When Ba$_2$SnGe (Amm2) is calculated with MACE-MPA-0 (machine-learned potential), the incompressibility is 33 GPa.
When HfTi$_2$S$_6$ (P$\bar{3}$1m) (at the lattice parameters of HfNb$_2$S$_6$) is calculated with rVV10, the minimum optical phonon frequency ω$_{min}$ at the Γ point (imaginary modes negative) is 50.69 1/cm.
We ran r2SCAN meta-GGA on L12 NiAu3 (Pm-3m) and found that its volume per atom is 15.8 Å3/atom.
We ran r2SCAN meta-GGA on Zr$_2$Ti$_2$CrN$_5$ (110) (I4/mmm) (8.7 Å thick layer) and found that its calculated VBM–CBM gap is 0.00 eV.